Computed values

compound	space group	case	method	energy gap to the conduction band edge at the zone-boundary point k = (0.5, 0, 0) [eV]	energy gap Eg from the VBM to the CB valley at k ≈ (0.04, 0.28, 0.01) [eV]
Sb2S1.5Se1.5	Pnma, no. 62	random alloy	HSE06 hybrid DFT	1.83	1.91